Pt4CoNi [P4/nmm, no. 129], applied [110]–[001] shear of +3%
functional: PBEsol+DMFT
highest long-lived on-site d-electron moment in the paramagnetic (PM) phase: 1.325 Bohr magnetons
instantaneous d-shell moment (maximum over sites): 1.799 Bohr magnetons
quasiparticle mass enhancement: 2.092

Ba2Mg(CO3)3 [P31c, no. 159]
functional: DFT-r2SCAN
heat of formation: -2.35 eV/atom

Sr2NCl [R-3m], at 600 K
functional: DFT-r2SCAN
median vg of heat-carrying phonons along the direction of lowest κ: 1.8 km s⁻¹
κ-weighted median phonon lifetime for transport along the least conductive direction: 4.4 ps

CsNa2BN2 [I4/mmm]
functional: r2SCAN + SOC
r2SCAN band gap with spin-orbit coupling: 3.03 eV